r2SCAN gives the (010) facet of CaGeNaNd₃S₄ (Cm) an E_surf of 0.57 J/m^2.
HSE06 predicts that the point defect Al_Zn in ordered Mg₀.₅Cd₀.₂₅Zn₀.₂₅Se (I4̄2m) has a (+/0) charge transition level above the VBM of 2.68 eV and a (+/0) charge transition level below the CBM of 0.04 eV.